1. hexagonal La2O3 (P-3m1): DFT (PBEsol) conventional cell volume (Z = 1) 80.37 Å³
2. BaSr2SiO5 (I4/mcm): r2SCAN meta-GGA conventional cell volume 535.3 Å³, number of atoms in the cell 36
3. Sr₂GaSi₃ (Pmm2): r2SCAN meta-GGA unit cell volume 139.3 Å³, number of atoms in the cell 6
4. Dy3CuSiSe7 (P63): r²SCAN+rVV10 unit-cell volume (Z = 2) 541.0 Å³
5. TiMoCo₁₀ (R3̄): EAM (force field) cell volume (hexagonal axes, Z = 3) 433.6 Å³
6. Ce2Pd2Cd (P4/mbm): r2SCAN meta-GGA volume of the unit cell (10 atoms) 238.3 Å³, volume per atom 23.83 Å³
7. W₃Ir₂Ni (Amm2): DFT (PBEsol) unit cell volume 171.5 Å³, number of atoms in the cell 12
8. MgCd2ZnSe4 (I-4): r²SCAN+D3(BJ) unit cell volume 417.7 Å³, number of formula units Z 2